| Compound | Symmetry | Case | Theory | Remark | Result |
|---|---|---|---|---|---|
| amorphous Si63B22Zn15 oxide | - | - | r2SCAN+rVV10 | a learned potential made the glass | minimum thermal conductivity at 300 K (Cahill-Pohl model) 0.96 W/m-K; high-temperature k_min from the Cahill model 1.1 W/m-K; longitudinal sound velocity 5.18 km/s; transverse speed of sound 2.99 km/s |
| SrCaMgSbAs | Cmc21 | - | r2SCAN+rVV10 | - | average volume per atom 28.5 Å^3/atom |
| strontium zirconium oxide Sr2ZrO4 | Pbam | point defect P_{O} (5-fold site), substituted fraction x = 1/16 | PBEsol | - | net spin magnetization integrated over the cell 1 Bohr magnetons; largest local magnetic moment (spin contribution) 0.512 Bohr magnetons |
| BaSeO3 | Pnma | - | r2SCAN shifted to the HSE06 gap | - | direct absorption onset at α = 1 μm⁻¹ 5.53 eV; calculated absorption threshold measured from the band-gap energy 0.08 eV; direct absorption onset at α = 10 μm⁻¹ 5.68 eV; α_direct at λ = 589 nm 0.00 per μm; ideal PCE at 0.5 μm absorber thickness (direct transitions only) 0.0 % |
| MnFe | P-6m2 | - | HSE06 | - | average DOS within approximately ±0.2 eV of the Fermi level 0.709 states/eV per atom; mean Fermi velocity ⟨v_F⟩ 5.896 10⁵ m/s |
| zirconium iridium phosphide ZrIr5P | P4/mmm | point defect Nb_{Zr}, substituted fraction x = 1/4 | r2SCAN | - | substitutional energy 0.34 eV |
| copper mercury manganese oxide CuHgMn2O6 | C2/m | - | r2SCAN+U, with HSE06's ε∞ | - | static dielectric constant ε_0 9.1 |
| o-HfO2 | Pca21 | Sr_{Hf}–Al_{Hf} pair | PBE0 | - | E_bind for Al_{Hf}′ + Sr_{Hf}′′ -> (Al_{Hf}-Sr_{Hf})′′′ (positive = bound) 0.11 eV |
| magnesium tantalum oxide MgTa2O6 | Pbcn | point defect Li_{Mg} | DD-RSH-CAM | further charges may be stable | (0/−1) charge transition level above the VBM 1.86 eV; (0/−1) charge transition level below the CBM 5.27 eV |
| TiTa2NbMo4 | R-3m | - | MACE-MPA-0 (machine-learned potential) | without LO-TO splitting | top zone-centre optical mode 225 cm^-1 |
| cubic antiperovskite Ca3BiN | - | - | r2SCAN | - | shear modulus μ 51.8 GPa; Young's modulus 120 GPa; Poisson's coefficient ν 0.16; density ρ 4.89 g/cm^3; bulk modulus (K) 59.4 GPa; universal anisotropy 0.01 |
| Sr2CuO2F2 | I4/mmm | - | r2SCAN | - | average volume per atom 14.1 Å^3/atom |